Calculated properties

Q: What does r2SCAN give for NiPd3Si4 [P21/m, #11]?
A: The bulk modulus K is 167 GPa.

Q: What does r2SCAN give for Cu2ZnIn2S5 [Cm]?
A: The b-axis hole effective mass is 0.29 m_e and the hole mass parallel to the c-axis is 1.5 m_e.

Task: estimate the PBEsol result for Ru3Ir2NiAl2 [P4/mmm, #123].
Answer: unit cell dimension a 2.729 Å, c 14.07 Å, crystal density 12.68 g/cm³ and nearest-neighbor distance averaged over all atoms 2.586 Å

Q: What does MACE-MPA-0 (machine-learned potential) give for Co4PtPd4 [I4/mmm]?
A: The lowest q = 0 optical phonon frequency ν_opt (minus sign if imaginary) is 70.11 cm⁻¹.